Simulation summary

r²SCAN+U shifted to the HSE06 gap predicts that MnO4SnZn (P4122) has a calculated optical absorption onset relative to Eg of 0.10 eV, a direct absorption onset at α = 10 μm⁻¹ of 4.99 eV, an absorption coefficient at 589 nm from direct transitions of 0.00 per μm and an ideal PCE at 0.5 μm absorber thickness (direct transitions only) of 7.9 %.

r²SCAN+U shifted to the HSE06 gap predicts that CoO9Ru2Sr3 (P-3m1) has a calculated optical absorption onset relative to Eg of 0.38 eV, a direct absorption onset at α = 10 μm⁻¹ of 2.20 eV, an absorption coefficient at 589 nm from direct transitions of 6.2 per μm and an ideal PCE at 0.5 μm absorber thickness (direct transitions only) of 18.8 %.

r²SCAN shifted to the HSE06 gap gives Ag3NpRh2S6 (C2/m) a calculated optical absorption onset relative to Eg of 0.23 eV, a direct absorption onset at α = 10 μm⁻¹ of 1.31 eV, an absorption coefficient at 589 nm from direct transitions of 23 per μm and an ideal PCE at 0.5 μm absorber thickness (direct transitions only) of 24.0 %.

r²SCAN+U shifted to the HSE06 gap predicts that Mn2Cm3Sb3O14 (R-3m) has a calculated optical absorption onset relative to Eg of 0.98 eV, a direct absorption onset at α = 10 μm⁻¹ of 4.97 eV, an absorption coefficient at 589 nm from direct transitions of 0.00 per μm and an ideal PCE at 0.5 μm absorber thickness (direct transitions only) of 4.1 %.

r²SCAN+rVV10 shifted to the HSE06 gap gives KY3Ag2Se6 (C2/m) a calculated optical absorption onset relative to Eg of 0.53 eV, a direct absorption onset at α = 10 μm⁻¹ of 3.34 eV, an absorption coefficient at 589 nm from direct transitions of 0.00 per μm and an ideal PCE at 0.5 μm absorber thickness (direct transitions only) of 4.2 %.

r²SCAN+rVV10 shifted to the HSE06 gap predicts that Cs2GeI4 (I4/mmm) has a calculated optical absorption onset relative to Eg of 0.00 eV, a direct absorption onset at α = 10 μm⁻¹ of 1.79 eV, an absorption coefficient at 589 nm from direct transitions of 14 per μm and an ideal PCE at 0.5 μm absorber thickness (direct transitions only) of 33.5 %.

r²SCAN+U+rVV10 shifted to the HSE06 gap predicts that Cs2VBr5 (I4mm) has a calculated optical absorption onset relative to Eg of 0.27 eV, a direct absorption onset at α = 10 μm⁻¹ of 4.12 eV, an absorption coefficient at 589 nm from direct transitions of 0.00 per μm and an ideal PCE at 0.5 μm absorber thickness (direct transitions only) of 4.0 %.

r²SCAN shifted to the HSE06 gap predicts that AuBiO2 (C2/m) has a calculated optical absorption onset relative to Eg of 0.75 eV, a direct absorption onset at α = 10 μm⁻¹ of 3.50 eV, an absorption coefficient at 589 nm from direct transitions of 0.00 per μm and an ideal PCE at 0.5 μm absorber thickness (direct transitions only) of 5.8 %.

r²SCAN+rVV10 shifted to the HSE06 gap gives CdAs2 (cadmium diarsenide) (I4122) a calculated optical absorption onset relative to Eg of 0.82 eV, a direct absorption onset at α = 10 μm⁻¹ of 2.15 eV, an absorption coefficient at 589 nm from direct transitions of 9.1 per μm and an ideal PCE at 0.5 μm absorber thickness (direct transitions only) of 13.7 %.

r²SCAN+rVV10 shifted to the HSE06 gap predicts that KCdGeP2 (P-1) has a calculated optical absorption onset relative to Eg of 0.40 eV, a direct absorption onset at α = 10 μm⁻¹ of 2.46 eV, an absorption coefficient at 589 nm from direct transitions of 1.0 per μm and an ideal PCE at 0.5 μm absorber thickness (direct transitions only) of 18.2 %.

r²SCAN+U shifted to the HSE06 gap predicts that BaO18V13 (P1) has a calculated optical absorption onset relative to Eg of 0.16 eV, a direct absorption onset at α = 10 μm⁻¹ of 1.70 eV, an absorption coefficient at 589 nm from direct transitions of 43 per μm and an ideal PCE at 0.5 μm absorber thickness (direct transitions only) of 27.2 %.

r²SCAN+rVV10 shifted to the HSE06 gap predicts that Bi2Cs2Zr (Ibam) has a calculated optical absorption onset relative to Eg of 0.12 eV, a direct absorption onset at α = 10 μm⁻¹ of 1.03 eV, an absorption coefficient at 589 nm from direct transitions of 12 per μm and an ideal PCE at 0.5 μm absorber thickness (direct transitions only) of 19.1 %.

r²SCAN+rVV10 shifted to the HSE06 gap gives Bi2InK3 (Ibam) a calculated optical absorption onset relative to Eg of 0.07 eV, a direct absorption onset at α = 10 μm⁻¹ of 1.39 eV, an absorption coefficient at 589 nm from direct transitions of 28 per μm and an ideal PCE at 0.5 μm absorber thickness (direct transitions only) of 23.0 %.

r²SCAN+rVV10 shifted to the HSE06 gap gives KNaS3Ti (Cmcm) a calculated optical absorption onset relative to Eg of 0.19 eV, a direct absorption onset at α = 10 μm⁻¹ of 2.68 eV, an absorption coefficient at 589 nm from direct transitions of 0.00 per μm and an ideal PCE at 0.5 μm absorber thickness (direct transitions only) of 13.1 %.

r²SCAN+rVV10 shifted to the HSE06 gap predicts that TbTe6Tl3Y2 (C2/m) (remark: 4f levels left out) has a calculated optical absorption onset relative to Eg of 1.38 eV, a direct absorption onset at α = 10 μm⁻¹ of 2.82 eV, an absorption coefficient at 589 nm from direct transitions of 0.097 per μm and an ideal PCE at 0.5 μm absorber thickness (direct transitions only) of 5.4 %.

r²SCAN shifted to the HSE06 gap predicts that Rb2Na2CmO4 (C2/m) has a calculated optical absorption onset relative to Eg of 0.04 eV, a direct absorption onset at α = 10 μm⁻¹ of 2.94 eV, an absorption coefficient at 589 nm from direct transitions of 0.73 per μm and an ideal PCE at 0.5 μm absorber thickness (direct transitions only) of 22.9 %.

r²SCAN+rVV10 shifted to the HSE06 gap predicts that Br5InLi4 (P3m1) has a calculated optical absorption onset relative to Eg of 0.81 eV, a direct absorption onset at α = 10 μm⁻¹ of 3.01 eV, an absorption coefficient at 589 nm from direct transitions of 0.00 per μm and an ideal PCE at 0.5 μm absorber thickness (direct transitions only) of 4.7 %.

r²SCAN shifted to the HSE06 gap gives NOTe2Y3 (Pnma) a calculated optical absorption onset relative to Eg of 0.26 eV, a direct absorption onset at α = 10 μm⁻¹ of 2.27 eV, an absorption coefficient at 589 nm from direct transitions of 1.8 per μm and an ideal PCE at 0.5 μm absorber thickness (direct transitions only) of 20.8 %.

r²SCAN shifted to the HSE06 gap gives Ag2AsCuS4 (I-4) a calculated optical absorption onset relative to Eg of 0.01 eV, a direct absorption onset at α = 10 μm⁻¹ of 1.95 eV, an absorption coefficient at 589 nm from direct transitions of 17 per μm and an ideal PCE at 0.5 μm absorber thickness (direct transitions only) of 32.8 %.

r²SCAN+rVV10 shifted to the HSE06 gap gives Ce2Cs2Se5 (Cmce) a calculated optical absorption onset relative to Eg of 0.00 eV, a direct absorption onset at α = 10 μm⁻¹ of 1.32 eV, an absorption coefficient at 589 nm from direct transitions of 21 per μm and an ideal PCE at 0.5 μm absorber thickness (direct transitions only) of 33.3 %.

r²SCAN shifted to the HSE06 gap predicts that As3CuO8 (C2/m) has a calculated optical absorption onset relative to Eg of 0.15 eV, a direct absorption onset at α = 10 μm⁻¹ of 1.19 eV, an absorption coefficient at 589 nm from direct transitions of 15 per μm and an ideal PCE at 0.5 μm absorber thickness (direct transitions only) of 27.4 %.

r²SCAN shifted to the HSE06 gap gives Li2CaPuS4 (I-4m2) a calculated optical absorption onset relative to Eg of 0.20 eV, a direct absorption onset at α = 10 μm⁻¹ of 2.19 eV, an absorption coefficient at 589 nm from direct transitions of 7.7 per μm and an ideal PCE at 0.5 μm absorber thickness (direct transitions only) of 24.3 %.

r²SCAN+rVV10 shifted to the HSE06 gap predicts that C34H26F2N10O4Pd (P-1) has a calculated optical absorption onset relative to Eg of 0.04 eV, a direct absorption onset at α = 10 μm⁻¹ of 2.29 eV, an absorption coefficient at 589 nm from direct transitions of 0.00 per μm and an ideal PCE at 0.5 μm absorber thickness (direct transitions only) of 18.9 %.

r²SCAN shifted to the HSE06 gap predicts that Se5Tb2Zr (Pnma) (remark: 4f levels left out) has a calculated optical absorption onset relative to Eg of 0.43 eV, a direct absorption onset at α = 10 μm⁻¹ of 2.48 eV, an absorption coefficient at 589 nm from direct transitions of 1.5 per μm and an ideal PCE at 0.5 μm absorber thickness (direct transitions only) of 19.1 %.